Calculated properties

formula	symmetry	functional	result
SrHf(PO4)2	P-3	r2SCAN shifted to the HSE06 gap	onset of direct absorption at 1 per μm 6.50 eV; theoretical onset above band gap 0.12 eV; onset of direct absorption at 10 per μm 6.90 eV; direct absorption at 589 nm 0.00 per μm; efficiency of an ideal solar cell 0.5 μm thick by direct absorption 0.0 %
MgFe(SeO4)2	I-4m2, No. 119	r2SCAN+U	electrons per atom (filled shells, Fe 3d) 6.1; band centre from the valence band top (filled shells, Fe 3d) -3.42 eV; electrons per atom (filled shells, Se 4p) 1.4; band centre from the valence band top (filled shells, Se 4p) -7.41 eV; electrons per atom (filled shells, O 2p) 4.9; band centre from the valence band top (filled shells, O 2p) -4.26 eV